DFT results

crystal	symmetry	theory	remark	result
AgCl6Cs2In double perovskite	Fm-3m, cubic	MS2	-	unit cell volume (40 atoms) 1163 Å³
TiV3	Cmcm, orthorhombic	MEAM (force field)	doubtful: it relaxed to a cell whose proportions differ from the given one's by over 8%	unit cell volume (16 atoms) 237.6 Å³
Bi2HfMnS6	Pmn21, orthorhombic	r2SCAN+rVV10	-	cell volume (20 atoms) 457.2 Å³
InO3Sc	P63/mmc, hexagonal	GGA-PBEsol	-	cell volume V 128.8 Å³; number of formula units Z 2; volume per atom 12.88 Å³
MgSiN2	P3m1	r²SCAN	-	cell volume (Z = 1) 43.21 Å³
CuAu-ordered InGaP2	P-4m2	revPBE+D3(BJ)	-	unit-cell volume 89.83 Å³; number of atoms in the cell 4; volume per atom 22.46 Å³
I2NbO	C2, monoclinic	r2SCAN+D3(BJ)-ATM	-	unit cell volume (Z = 4) 440.6 Å³
BrCl5CsSiTl	Imm2, orthorhombic	HSE	-	unit cell volume (Z = 2) 544.0 Å³